- cubic NaBa$_4$Sb$_3$O$_{12}$ (space group Im$\bar{3}$m): r2SCAN pressure derivative of the band gap 57.4 meV/GPa, calculated slope of E$_g$ versus the natural logarithm of volume -6.86 eV, bulk modulus B 119 GPa